We ran DFT-HSE06 on Rb1 Se5 U2 in Immm and found that its calculated band gap is 0.00 eV.
We ran DFT-HSE06 on C21H12OS2 in P2/c and found that its calculated band gap is 1.45 eV.
When C$_{26}$H$_{26}$Br$_2$O$_2$P$_2$ in P$\bar{1}$ is calculated with DFT-HSE06, the calculated band gap is 4.29 eV.
When As4 Ir1 Ni1 Ru2 Sr2 in C222 (-3.6% biaxial strain in the (010) plane, other dimensions held) is calculated with HISS, the calculated band gap is 0.00 eV.
We ran DFT-HSE06 on C$_9$H$_{17}$NO$_3$ in P2$_1$ and found that its calculated band gap is 6.55 eV.
When Zr2RuPtGe2 in Pmc21 is calculated with DFT-PBEsol, the calculated band gap is 0.00 eV.
We ran DFT-HSE06 on C$_7$H$_6$CuMo$_2$N$_4$O$_7$ in P$\bar{1}$ and found that its calculated band gap is 2.98 eV.
When Cs2PbBrI3 in Immm (-0.8% biaxial strain in the (001) plane) is calculated with DFT-HSE06, the calculated band gap is 2.42 eV.